Computed values

Crystal, Symmetry, Functional, Remark, Result
WCoBa₂O₆, "Fm3̄m, No. 225", RPBE, in its own antiferromagnetic order, total magnetic moment 0.00 μB/formula unit
Ni₂SbO₅, "I4₁/amd, No. 141", PBE+U, another spin order may be lower, net moment 3.00 μB/formula unit
WTiO₅, "C2/m, No. 12", r2SCAN, -, magnetic moment per formula unit 0.00 μB
UKBr₆, "Cc, No. 9", r2SCAN+rVV10, -, magnetic moment per formula unit 0.00 μB
Co₅Si, "Cmmm, No. 65", r2SCAN, -, total spin moment 8.24 μB/formula unit
KSbAs₂O₈, "R3̄, No. 148", r2SCAN, -, magnetic moment 0.00 μB per formula unit
Ca₃Sr₃P₂N₂, "R32, No. 155", PBEsol, -, magnetic moment 0.00 μB per formula unit
VTiO₄, "I4̄m2, No. 119", PBEsol, -, total spin moment per formula unit 0.95 μB
GaZn₂O₂N, "P6₃mc, No. 186", r2SCAN+rVV10, -, magnetic moment 0.00 μB per formula unit
RuCoMgSi, "F4̄3m, No. 216", r2SCAN, -, magnetic moment 0.00 μB/formula unit
Os₂SrAs₂, "I4/mmm, No. 139", r2SCAN+rVV10, -, magnetic moment 0.00 μB per formula unit
monoclinic Cr5Te8, C2/m, PBE, -, total magnetic moment 14.28 μB per formula unit
hexagonal HgO, "P3₁21, No. 152", r2SCAN+D4, -, total magnetic moment 0.00 μB/formula unit
Al₄CoGd₂Ge₂, "I4/mmm, No. 139", vdW-DF2, other calculations of this phase find no net moment, M_tot 14.00 μB per formula unit
BaCN₂, "Immm, No. 71", r2SCAN+rVV10, -, total spin moment 0.00 μB per formula unit
Cs2MoOCl5, I4mm, PBEsol, another spin order may be lower, net magnetisation per formula unit 1.00 Bohr magnetons
YbNaS₂, "R3̄m, No. 166", rev-vdW-DF2, in its own antiferromagnetic order, net magnetic moment 0.00 μB/formula unit
CuRhSnS4, Imma, r2SCAN, -, total spin moment 0.00 μB per formula unit
Ru₃Bi₄O₁₂, "I4̄3d, No. 220", r2SCAN, -, magnetic moment 0.00 μB per formula unit
AlZn₁₁Y, "Imm2, No. 44", r2SCAN, -, total spin moment 0.00 μB/formula unit
CuNi₂Fe, "R3̄m, No. 166", r2SCAN, -, magnetic moment 0.00 μB per formula unit
Al₂CoPtRu₂, "P4mm, No. 99", r2SCAN, another spin order may be lower, total magnetic moment 3.60 μB/formula unit
cubic MnRbF₃, -, r2SCAN, not the ground state, magnetic moment 5.0 μB/formula unit
WBa₃O₆, "Fm3̄m, No. 225", r2SCAN, -, magnetic moment 0.00 μB per formula unit
Np₃LiCs₃Se₈, "R3̄m, No. 166", r2SCAN+rVV10, -, total magnetic moment per formula unit 0.00 μB
NiCoMn₂, "P4/mmm, No. 123", TPSS, -, net magnetic moment 8.93 μB per formula unit
RuCrTaTi, "P4mm, No. 99", r2SCAN, -, magnetic moment per formula unit 0.77 μB
ScNaP₂O₇, "P2₁/c, No. 14", r2SCAN+rVV10, -, magnetic moment per formula unit 0.00 μB
cubic Cs3Sb, Fm-3m, r2SCAN+rVV10, -, M_tot 0.00 μB per formula unit
Tl-1212 (Cu₂CaBa₂TlO₇), -, r2SCAN+rVV10, -, magnetic moment 0.00 μB per formula unit
Pd₃P₂S₈, "P3̄m1, No. 164", HSE06, -, magnetic moment 0.00 μB/formula unit
AuBa, "Pnma, No. 62", r2SCAN, -, total spin moment 0.00 μB per formula unit